{"compound": "Ra4ZrRu3O12", "space_group": "R-3m", "method": "r2SCAN", "mean electron effective mass [m_e]": 6.00}
{"compound": "SnTa(PO4)3", "space_group": "R3c", "method": "r2SCAN", "mean electron effective mass [m_e]": 2.60}
{"compound": "VO2F", "space_group": "P1", "method": "r2SCAN", "mean electron effective mass [m_e]": 11.00}
{"compound": "Li2CoGeO4", "space_group": "Pc", "method": "r²SCAN+U", "mean electron effective mass [m_e]": 0.48}
{"compound": "potassium diuranate", "space_group": "P2_1/c", "method": "r2SCAN", "mean electron effective mass [m_e]": 5.60}
{"compound": "Ga4TeSeS2", "space_group": "R3m", "method": "r²SCAN+D3(BJ)", "mean electron effective mass [m_e]": 0.19}
{"compound": "Fe7Sb10O18Br8", "space_group": "P-1", "method": "r²SCAN+U+rVV10", "mean electron effective mass [m_e]": 1.80}
{"compound": "CuZnHgBS4", "space_group": "I-4", "method": "r2SCAN", "mean electron effective mass [m_e]": 0.20}